Computed values

strained cells' levels (r2SCAN, without spin-orbit coupling) run on cinnabar-type HgTe, temperature: 300, bands: hse06, carriers: electrons, doping: 19 finished: electrons' deformation potential = 0.8 eV
strained cells' levels (r2SCAN, without spin-orbit coupling) run on tetragonal AgBeAuSiTe₄ (space group I4̄, No. 82), temperature: 600, bands: hse06, carriers: electrons, doping: 19 finished: electrons' deformation potential = 4.1 eV
strained cells' levels (r2SCAN, without spin-orbit coupling) run on monoclinic Se₂S (space group C2, No. 5), temperature: 600, bands: hse06, carriers: electrons, doping: 19 finished: electrons' deformation potential = 3.8 eV
strained cells' levels (r2SCAN, without spin-orbit coupling) run on monoclinic BiScO₃ finished: electrons' deformation potential = 2.3 eV